r2SCAN+rVV10 run on C22H28CoN2O10 (P-1, #2) finished: average QTAIM charge of N = -1.30 e, average QTAIM charge of H = 0.27 e, average QTAIM charge of Co = 1.42 e, average QTAIM charge of C = 0.28 e, average QTAIM charge of O = -1.25 e